Simulation summary

tetragonal La2MgAg3Sn4 (space group P-4m2); r2SCAN meta-GGA; EFG tensor eigenvalue V_zz for La: 6.09 ×10²¹ V/m²; asymmetry parameter η of the La EFG tensor: 0.15; size of the La NMR quadrupolar coupling C_Q: 30.3 MHz; highest pure quadrupole resonance frequency of lanthanum: 6.48 MHz; EFG tensor eigenvalue V_zz for Mg: -0.76 ×10²¹ V/m²; asymmetry parameter η of the Mg EFG tensor: 0.00
MnP2O7 (space group P-1); r2SCAN+U; EFG tensor eigenvalue V_zz for Mn: -0.67 ×10²¹ V/m²; asymmetry parameter η of the Mn EFG tensor: 0.12; size of the Mn NMR quadrupolar coupling C_Q: 5.32 MHz; highest pure quadrupole resonance frequency of manganese: 1.59 MHz
trigonal Li2BaMg(PO4)2 (space group P-3); r2SCAN meta-GGA; EFG tensor eigenvalue V_zz for P: -0.41 ×10²¹ V/m²; asymmetry parameter η of the P EFG tensor: 0.00
orthorhombic TlNiPu2S4 (space group Cmcm); r2SCAN meta-GGA; EFG tensor eigenvalue V_zz for Tl: 3.76 ×10²¹ V/m²; asymmetry parameter η of the Tl EFG tensor: 0.38